First-principles data

amorphous Si0.95Ca0.05O0.134N1.21 | r²SCAN+rVV10 (remark: a learned potential made the glass) | density: 2.956 g cm⁻³ | Young's modulus: 217.594 GPa | mean cationic coordination number ⟨CN⟩: 4.128 | avg. bond length: 1.802 angstrom | E_form: -1.256 eV atom⁻¹
Pd4 Se1 in No. 114 | r²SCAN+rVV10 | density: 10.76 g cm⁻³ | E_hull (compound itself excluded from the hull): -11 meV per atom | cohesive energy: 4.28 eV atom⁻¹ | D(EF): 0.44 per eV per atom [measured: density 10.74 g/cm³ (pycnometry)]
amorphous Si0.84B0.1La0.06O0.475N0.964 | r²SCAN+rVV10 (remark: a learned potential made the glass) | density: 3.118 g cm⁻³ | Young's modulus: 172.718 GPa | mean cationic coordination number ⟨CN⟩: 4.073 | avg. bond length: 1.780 angstrom | E_form: -1.645 eV atom⁻¹
S1 Se1 Sn2 in No. 11 | r²SCAN+rVV10 | density: 5.59 g cm⁻³ | E_hull (compound itself excluded from the hull): 4 meV per atom | cohesive energy: 3.67 eV atom⁻¹
amorphous Hf0.56La0.44O1.208N0.381 | r²SCAN+rVV10 (remark: a learned potential made the glass) | density: 8.00 g cm⁻³
Ag3 F8 Zr1 in No. 221 | r²SCAN | density: 5.82 g cm⁻³
Bi1 F2 Mo1 N1 Ni2 O4 in No. 8 | r²SCAN+rVV10 | density: 6.82 g cm⁻³ | E_hull (compound itself excluded from the hull): 226 meV per atom | cohesive energy: 4.74 eV atom⁻¹
Mo3RhAl4 in Cmmm | r²SCAN | density: 7.044 g cm⁻³ | mean nearest-neighbour (NN) spacing: 2.606 angstrom | length of lattice vector a: 6.730 angstrom | b lattice parameter: 8.275 angstrom | lattice constant c: 4.221 angstrom | ⟨dNN⟩ (Mo site, 8-fold coordination): 2.706 angstrom